Calculated properties

TlIn3Br8 [C2/m]; r2SCAN+rVV10; DOS effective mass md* of the conduction band: 1.8 m₀; conduction band effective density of states Nc at 300 K: 6e+19 per cm³; ΔE to next CB: 0.17 eV; hole effective mass: 4.3 m₀; mh* (DOS): 8.9 m₀; VB effective density of states at 300 K: 6.6e+20 per cm³
LaCuMgS3 [P21/m], temp. 300 K; r²SCAN; κ_lat (a axis): 1.6 W m⁻¹ K⁻¹; κL along b: 3.1 W m⁻¹ K⁻¹; lattice thermal conductivity along the c axis: 2.3 W m⁻¹ K⁻¹